First-principles data

At the anisotropic Eliashberg theory in r2SCAN level, ScIn₂S₄ (R3̄m, rhombohedral) shows a r2SCAN superconducting critical temperature from the anisotropic Eliashberg equations of 8.5 K.

At the anisotropic Eliashberg theory in r2SCAN level, Ra₆IrPt₂ (C2/m, monoclinic) shows a r2SCAN superconducting critical temperature from the anisotropic Eliashberg equations of 0.0 K.

According to anisotropic Eliashberg theory in r2SCAN, Ti2ZnGe3 (Amm2) has a r2SCAN superconducting critical temperature from the anisotropic Eliashberg equations of 0.5 K.